DFT results

Ce<sub>0.025</sub>Ti<sub>0.975</sub>O<sub>2</sub> [Pbca, no. 61], random solid solution
functional: HSE06 hybrid DFT
E<sub>c</sub>(k ≈ (0.32, 0.04, 0)) − E<sub>VBM</sub>: 4.07 eV
E<sub>c</sub>(k ≈ (0.47, 0.05, 0)) − E<sub>VBM</sub>: 4.15 eV
E<sub>c</sub>(k ≈ (0.44, 0.46, 0)) − E<sub>VBM</sub>: 4.19 eV